Simulation summary

According to r2SCAN meta-GGA, ε-bismuth oxide [Pccn] has a unit cell volume (20 atoms) of 361.7 Å³. According to GGA-PBEsol, monoclinic Ba<sub>2</sub>Au<sub>2</sub>Te<sub>2</sub>Se [C2/m] has a unit cell volume (Z = 2) of 480.6 Å³.